## BiMn(BO3)2 in P-1
hybrid DFT (HSE06) results
sizes of the largest moments within atomic spheres (Mn): 3.39 μB